Simulation summary

GaLiN₂Sr in No. 12 / the RPA on formation and cohesion (on r2SCAN's orbitals) / cohesive energy E_coh from ACFDT-RPA: 3.77 eV/atom / RPA-calculated E_form: -0.73 eV/atom
magnesium orthotellurate in No. 148 / the RPA on formation and cohesion (on r2SCAN's orbitals) / cohesive energy E_coh from ACFDT-RPA: 4.52 eV/atom / RPA-calculated E_form: -2.42 eV/atom